When orthorhombic WHfS4 in Cmm2, #35 is calculated with vdW-DF3-opt1, the volume of the unit cell (12 atoms) is 234.6 Å³. We ran r²SCAN on monoclinic Zr8N2O3 in C2/m, #12 and found that its conventional cell volume (Z = 2) is 386.2 Å³. We ran r2SCAN+rVV10 on rhombohedral Sc2SbTe in R-3m, #166 and found that its unit cell volume (hexagonal axes) is 302.6 Å³ and its number of atoms in the cell is 12. When orthorhombic HfMoTi2N4 in Pmm2, #25 is calculated with PET-MAD-S 1.6 (machine-learned potential), the cell volume V (Z = 1) is 80.40 Å³. We ran GGA-PBEsol on CuInC4N4 in P-43m and found that its volume of the conventional unit cell (Z = 1) is 217.6 Å³ and its volume per atom is 21.76 Å³. When orthorhombic PbCuHgO4 in Imma, #74 is calculated with r²SCAN, the cell volume is 385.8 Å³ and the number of atoms in the cell is 28. When rhombohedral La4Zn2Al in R-3m, #166 is calculated with DFT-LDA, the unit-cell volume (hexagonal axes) is 570.9 Å³, the number of atoms in the cell is 21 and the volume per atom is 27.18 Å³. We ran SevenNet-0 (machine-learned potential) on hexagonal LiCaCO3F in P-6m2, #187 and found that its unit-cell volume (Z = 1) is 93.66 Å³ and its volume per atom is 13.38 Å³. We ran OFR2 on cubic ScAgCuIn in F-43m, #216 and found that its volume of the conventional unit cell (Z = 4) is 277.8 Å³ and its volume per atom is 17.36 Å³. When orthorhombic CoFeO(PO4) in Pnma, #62 is calculated with r2SCAN+U, the unit cell volume is 351.0 Å³ and the number of formula units Z is 4. When trigonal BaInO6I in P312, #149 is calculated with r²SCAN, the volume of the conventional unit cell is 145.6 Å³ and the number of formula units Z is 1. When rhombohedral TiTaCN in R3m, #160 is calculated with rev-vdW-DF2, the cell volume (hexagonal axes) is 124.8 Å³ and the number of formula units Z is 3. We ran GGA-PBEsol on rhombohedral AgGa in R-3m, #166 and found that its unit cell volume (hexagonal axes) is 99.60 Å³ and its number of atoms in the cell is 6. When orthorhombic SrSnO3 in Imma, #74 is calculated with GGA-PBE, the volume of the conventional unit cell (Z = 4) is 275.9 Å³ and the volume per atom is 13.79 Å³. We ran r²SCAN on orthorhombic Zr3HgO in Cmcm, #63 and found that its unit cell volume is 361.4 Å³, its number of formula units Z is 4 and its volume per atom is 18.07 Å³. We ran GGA-PBE on monoclinic Nb3S5 in Cm, #8 and found that its cell volume V is 609.9 Å³ and its number of formula units Z is 4. When monoclinic In2Sn in C2/m, #12 is calculated with SevenNet-0 (machine-learned potential), the cell volume V (12 atoms) is 333.1 Å³ and the volume per atom is 27.76 Å³. When monoclinic Li23Nb8O32 in Cm, #8 is calculated with r²SCAN, the volume of the unit cell (126 atoms) is 1192 Å³. When tetragonal InAlSb2 in P-4m2, #115 is calculated with GGA-PBE, the unit cell volume (4 atoms) is 133.8 Å³. When Hg4S2SeTe in P3m1 is calculated with Stillinger-Weber (force field), the volume of the unit cell is 443.7 Å³ and the number of formula units Z is 2. We ran r²SCAN on hexagonal TaMo2N3 in P6_3/mmc, #194 and found that its cell volume is 122.9 Å³, its number of formula units Z is 2 and its volume per atom is 10.24 Å³. We ran MACE-MPA-0 (machine-learned potential) on CoAgAl3 in P3m1 and found that its volume of the conventional unit cell is 77.38 Å³, its number of formula units Z is 1 and its volume per atom is 15.48 Å³. When orthorhombic LaCuAu2 in Cmcm, #63 is calculated with GGA-PBEsol, the cell volume V (16 atoms) is 331.1 Å³ and the volume per atom is 20.69 Å³. We ran DFT-LDA on orthorhombic AgInSeTe in I2_12_12_1, #24 and found that its unit cell volume is 474.5 Å³ and its number of atoms in the cell is 16.